r2SCAN+rVV10 gives CH3CsN2O (space group #19) a maximum phonon frequency of 3438 1/cm, an average phonon wavenumber of 984 1/cm, a Debye temperature from the mean phonon frequency of 1888 K, a largest gap in the vibrational density of states (VDOS) of 1537 1/cm, a zero-point energy of 183.1 meV per atom and a heat capacity per unit mass at constant volume and 298 K of 0.499 J g⁻¹ K⁻¹.
DFT-r2SCAN predicts that CaAs2O6 (space group P63/mcm) has a maximum phonon frequency of 787 1/cm, a highest zone-centre LO frequency of 787 1/cm, an average phonon wavenumber of 437 1/cm, a Debye temperature from the mean phonon frequency of 839 K, a largest gap in the vibrational density of states (VDOS) of 12 1/cm and a zero-point energy of 81.3 meV per atom.
DFT-r2SCAN gives O9 Pb3 Ti2 Zr1 (space group #8) a maximum phonon frequency of 823 1/cm, a highest zone-centre LO frequency of 821 1/cm, an average phonon wavenumber of 297 1/cm, a Debye temperature from the mean phonon frequency of 569 K, a largest gap in the vibrational density of states (VDOS) of 23 1/cm and a zero-point energy of 55.2 meV per atom.
DFT-r2SCAN gives Sr5V3O12F (space group P63/m) a maximum phonon frequency of 916 1/cm, a highest zone-centre LO frequency of 916 1/cm, an average phonon wavenumber of 341 1/cm, a Debye temperature from the mean phonon frequency of 654 K, a largest gap in the vibrational density of states (VDOS) of 362 1/cm and a zero-point energy of 63.4 meV per atom.
r2SCAN+rVV10 predicts that Cs1 Ga1 S3 (space group #14) has a maximum phonon frequency of 490 1/cm, an average phonon wavenumber of 189 1/cm, a Debye temperature from the mean phonon frequency of 364 K, a largest gap in the vibrational density of states (VDOS) of 117 1/cm, a zero-point energy of 35.2 meV per atom and a heat capacity per unit mass at constant volume and 298 K of 0.379 J g⁻¹ K⁻¹.
DFT-r2SCAN gives S1 Sc2 Se2 (space group #12) a maximum phonon frequency of 357 1/cm, a highest zone-centre LO frequency of 357 1/cm, an average phonon wavenumber of 185 1/cm, a Debye temperature from the mean phonon frequency of 355 K, a largest gap in the vibrational density of states (VDOS) of 0 1/cm and a zero-point energy of 34.4 meV per atom.
r2SCAN+U predicts that Ba2 H1 O9 V3 (space group #11) has a maximum phonon frequency of 3330 1/cm and a highest zone-centre LO frequency of 3330 1/cm.